Calculated properties

According to HSEsol, zeta-FeZn$_{13}$ has a conventional cell volume of 388.8 Å³, a number of formula units Z of 2 and a volume per atom of 13.88 Å³. According to r2SCAN+D3(BJ), NbW$_{3}$S$_{5}$Te$_{3}$ [P3m1, no. 156] has a volume of the unit cell (12 atoms) of 249.4 Å³. At the r2SCAN+rVV10 level, Tl2AuAsS4 [P21/m] shows a cell volume V (16 atoms) of 404.6 Å³. At the DFT-r2SCAN level, Li$_{2}$Sn [I4/mmm, no. 139] shows a unit cell volume of 111.4 Å³, a number of formula units Z of 2 and a volume per atom of 18.57 Å³. According to DFT-PBEsol, Ba$_{4}$AgGe [C2/c, no. 15] has a unit cell volume (24 atoms) of 972.7 Å³. According to MACE-MPA-0 (machine-learned potential), CdAl$_{3}$N [Pm$\bar{3}$m, no. 221] has a unit cell volume (5 atoms) of 65.59 Å³. At the GFN1-xTB (tight binding) level, Ga$_{2}$AlAs$_{3}$ [Imm2, no. 44] shows a unit-cell volume of 278.3 Å³, a number of formula units Z of 2 and a volume per atom of 23.19 Å³. According to DFT-r2SCAN, Ag$_{8}$BSe$_{6}$ [Pmn2$_{1}$, no. 31] has a cell volume V (30 atoms) of 627.0 Å³ and a volume per atom of 20.90 Å³. According to DFT-r2SCAN, Co7Pt [Fm-3m] has a unit cell volume (32 atoms) of 370.4 Å³ and a volume per atom of 11.58 Å³. According to PET-MAD-S 1.6 (machine-learned potential), LiBC$_{5}$ [Amm2, no. 38] has a cell volume V (Z = 2) of 123.4 Å³. At the DFT-PBEsol level, CuZnSn$_{4}$O$_{10}$ [Amm2, no. 38] shows a volume of the conventional unit cell of 421.1 Å³ and a number of formula units Z of 2. According to DFT (LDA), CuCoS$_{2}$ [P2$_{1}$/m, no. 11] has a volume of the conventional unit cell of 121.1 Å³, a number of atoms in the cell of 8 and a volume per atom of 15.14 Å³. At the PBE+U level, LiMnP$_{2}$O$_{7}$ [P2$_{1}$, no. 4] shows a unit cell volume of 270.2 Å³ and a number of atoms in the cell of 22. At the r2SCAN+D4 level, La$_{2}$TeI$_{2}$ [R$\bar{3}$m, no. 166] shows a unit cell volume (hexagonal axes, 15 atoms) of 589.1 Å³. According to DFT-PBEsol, Ba$_{2}$ThCu$_{2}$Se$_{5}$ [C2/m, no. 12] has a unit cell volume (Z = 2) of 510.8 Å³. At the DFT-r2SCAN level, Mg2HgZnSeTe3 [P1] shows a unit cell volume of 496.5 Å³ and a number of formula units Z of 2. According to DFT-r2SCAN, Ir$_{2}$Pt [I4/mmm, no. 139] has a unit cell volume (6 atoms) of 87.55 Å³. At the r2SCAN+rVV10 level, RhIrSe$_{3}$ [P2$_{1}$/c, no. 14] shows a volume of the unit cell (20 atoms) of 363.8 Å³. According to DFT-r2SCAN, Hf$_{2}$TiMoSi$_{4}$ [Pmmm, no. 47] has a cell volume of 126.5 Å³ and a number of atoms in the cell of 8. According to DFT-PBEsol, BiPO4 [Cmcm] has a cell volume V of 343.6 Å³ and a number of atoms in the cell of 24. At the DFT (LDA) level, B3 magnesium selenide shows a unit cell volume (Z = 4) of 203.3 Å³. At the DFT-r2SCAN level, lanthanum(III) sulfide [Pnma, no. 62] shows a unit-cell volume (20 atoms) of 504.6 Å³ and a volume per atom of 25.23 Å³. According to DFT-r2SCAN, Li$_{3}$BeF$_{5}$ [P2$_{1}$, no. 4] has a unit-cell volume (Z = 2) of 185.8 Å³ and a volume per atom of 10.32 Å³. According to DFT-PBE, Ti3VCN3 [Amm2] has a unit cell volume (16 atoms) of 151.8 Å³.